Q: What does r2SCAN+U+rVV10 give for orthorhombic VO(OH) in Pmn21, #31?
A: The volume of the conventional unit cell (8 atoms) is 65.60 Å³.

Task: estimate the AM05 result for trigonal ordered CuIn0.5Ga0.5O2 in P-3m1, #164.
Answer: conventional cell volume 98.75 Å³ and number of atoms in the cell 8

Q: What does r2SCAN+rVV10 give for monoclinic BaSnS3 in P21/c, #14?
A: The conventional cell volume is 1162 Å³ and the number of formula units Z is 8.

Q: What does PBE give for antifluorite Li2Te in Fm-3m?
A: The volume of the unit cell is 276.7 Å³ and the number of atoms in the cell is 12.

Task: estimate the PBEsol result for monoclinic ordered Ga0.4Al0.6Sb in Cm, #8.
Answer: unit cell volume (20 atoms) 580.8 Å³

Task: estimate the SevenNet-0 (machine-learned potential) result for beta-Si3N4.
Answer: unit cell volume (14 atoms) 148.9 Å³

Q: What does non-SCC DFTB (tight binding) give for 4H-SiC in P63mc, #186?
A: The cell volume V is 84.37 Å³ and the number of atoms in the cell is 8.

Q: What does r²SCAN give for cubic NiCd in Fd-3m, #227?
A: The conventional cell volume is 1462 Å³ and the number of atoms in the cell is 96.